Calculated properties

## TiPdNiAl intermetallic (space group F-43m)
GGA-PBEsol results
cell volume: 218.2 Å³
number of atoms in the cell: 16

## SrTiTe3 (strontium titanium telluride) (space group P6_3/mmc)
r²SCAN results
cell volume (Z = 2): 314.6 Å³

## RuSi4P4 (space group P1)
r2SCAN+rVV10 results
cell volume: 150.4 Å³
number of formula units Z: 1
volume per atom: 16.71 Å³

## TiMn intermetallic (space group Pm-3m)
r²SCAN results
cell volume: 27.76 Å³
number of atoms in the cell: 2
volume per atom: 13.88 Å³

## Fe2Co3Ag3 intermetallic (space group P4mm)
SevenNet-0 (machine-learned potential) results
cell volume (Z = 1): 108.7 Å³
volume per atom: 13.59 Å³

## MgV2O4 (magnesium vanadium oxide) (space group I4_1/amd)
GGA-PBEsol results
cell volume: 288.8 Å³
number of atoms in the cell: 28

## Sn3Ge (tin germanide) (space group P-4m2)
GGA-PBEsol results
cell volume: 127.5 Å³
number of atoms in the cell: 4

## LaSH (space group P-6m2)
PET-OMat-S (machine-learned potential) results
cell volume: 55.21 Å³
number of formula units Z: 1

## MgCd2InPd6Si2 (space group R3m)
HSE06 results
cell volume (hexagonal axes): 591.7 Å³
number of formula units Z: 3

## anti-CdI2-type Ti2O
optB86b-vdW results
cell volume (3 atoms): 36.15 Å³

## SnNb3C2Ge2 (space group Pmm2)
SOGGA results
cell volume (Z = 1): 142.2 Å³

## Ta2W2Mo (space group C2/m)
MS-B86bl results
cell volume: 163.9 Å³
number of formula units Z: 2

## C12H9BrClN3O3 (space group Cc)
r2SCAN+rVV10 results
cell volume: 1238 Å³
number of formula units Z: 4

## BaMgAg2Zn intermetallic (space group Imm2)
PET-MAD-S 1.6 (machine-learned potential) results
cell volume: 246.0 Å³
number of formula units Z: 2

## Bi3Te2S2 (space group C2/m)
r2SCAN+rVV10 results
cell volume (Z = 2): 449.7 Å³
volume per atom: 32.12 Å³

## BaB2O2F4 (space group C2)
GGA-PBE results
cell volume: 268.7 Å³
number of atoms in the cell: 18

## InTlF6 (indium thallium fluoride) (space group P-3)
PET-MAD-S 1.6 (machine-learned potential) results
remark: doubtful: it relaxed to a cell whose proportions differ from the given one's by over 8%
cell volume (Z = 3): 359.3 Å³
volume per atom: 14.97 Å³

## HfZrW2N4 (space group I-4m2)
GGA-PBEsol results
cell volume (16 atoms): 171.4 Å³
volume per atom: 10.71 Å³

## Ti4ZnAl11 intermetallic (space group P4mm)
r²SCAN results
cell volume: 247.8 Å³
number of formula units Z: 1

## ScGa2AlO6 (scandium gallium aluminum oxide) (space group Cm)
SevenNet-0 (machine-learned potential) results
cell volume (Z = 2): 222.6 Å³

## β-FeMoO4
r2SCAN+U+rVV10 results
cell volume: 653.3 Å³
number of formula units Z: 8

## Cr2Ga2Se3S3 (space group Cm)
vdW-DF2 results
cell volume: 463.3 Å³
number of formula units Z: 2

## Cs2PbF6 (cesium lead fluoride) (space group P-3m1)
r²SCAN results
cell volume: 179.0 Å³
number of formula units Z: 1

## CuInSe2 (copper indium selenide) (space group P-4m2)
MACE-MPA-0+D3(BJ) (machine-learned potential) results
cell volume (4 atoms): 97.48 Å³
volume per atom: 24.37 Å³